Computed values

[DFT (r2SCAN)] La2RhPd3Sn4 (P-4m2, No. 115): calculated band gap including spin-orbit coupling = 0.00 eV
[DFT (r2SCAN)] Mg4IrAu3 (P4/mmm, No. 123): bulk modulus B0 = 105 GPa
[DFT (PBEsol)] Ni3Ag (Pm-3m, No. 221): lowest q = 0 optical phonon frequency ν_opt (minus sign if imaginary) = 145.0 1/cm
[r²SCAN+rVV10 shifted to the HSE06 gap] Rb2BiInTe4 (I-42m, No. 121): static refractive index n(0) = 2.95, electronic contribution to the dielectric constant = 8.70, 589 nm refractive index = 3.09, optical anisotropy Δn in the long-wavelength limit = 0.501, optical anisotropy Δn (589 nm) = 0.399, direct absorption edge (α = 1 μm⁻¹) = 1.76 eV
[DFT (PBEsol)] zinc-blende CdSe (F-43m): calculated energy band gap = 0.5 eV; vs observed: band gap = 1.7 eV (sphalerite, 300 K, direct)
[DFT (r2SCAN)] Y3Fe2CoNi6 (R-3m, No. 166): per-atom electron population of the occupied Ni(3d) states = 8.8, band center ε_3d − EF of occupied Ni states = -2.13 eV
[DFT (r2SCAN)] Fe2CoB2 (P4/mbm, No. 127), (301) surface plane: workfunction = 4.9 eV
[r²SCAN+U] Ba2Cu2CoAmO7 (Pmm2): per-atom electron population of the occupied Ba(5p) states = 5.9, band center ε_5p − EF of occupied Ba states = -11.73 eV, per-atom electron population of the occupied Cu(3d) states = 9.2, band center ε_3d − EF of occupied Cu states = -4.54 eV, per-atom electron population of the occupied Co(3d) states = 7.1, band center ε_3d − EF of occupied Co states = -3.99 eV